Compound  Space group  Functional  Result
K3GaSb2  Ibam  r2SCAN+rVV10  NN Ga–Sb separation 2.75 angstrom; NN K–Sb separation 3.42 angstrom
YMn4Am3O12  Pm  r2SCAN+U  NN Mn–O separation 1.91 angstrom; NN Y–O separation 2.27 angstrom; NN Am–O separation 2.32 angstrom
Mn4Cr3Se8  R-3m  DFT-r2SCAN  NN Mn–Se separation 2.45 angstrom; NN Cr–Se separation 2.53 angstrom
Mn5Rh6Si  Immm  DFT-r2SCAN  NN Rh–Si separation 2.52 angstrom; NN Mn–Rh separation 2.58 angstrom